Calculated properties

Mn4Fe5Si3 (space group Imm2) by DFT-HSE06 => formation energy -0.06 eV per atom
C14H8AgN5 (space group No. 15) by r2SCAN+rVV10 => elastic constant (C11) 27.0 GPa, elastic constant (C12) 13.2 GPa, elastic constant (C13) 30.2 GPa, elastic constant (C22) 33.0 GPa, elastic constant (C23) 17.6 GPa, elastic constant (C33) 73.4 GPa